DFT results

Crystal, Symmetry, Functional, Result
SrCaSn2, P4/mmm, r²SCAN, reflectance (450 nm) 40 %; reflectance (550 nm) 53 %; reflectance (633 nm) 63 %; reflectance (650 nm) 65 %
NiTe2/single-layer α-In2Se3 (octahedral In down) contact, -, r2SCAN+rVV10, unrelaxed work of separation 0.303 J/m²; spacing 3.32 Å; work function of the contact 4.64 eV; change of vacuum level on adding the sheet -0.771 eV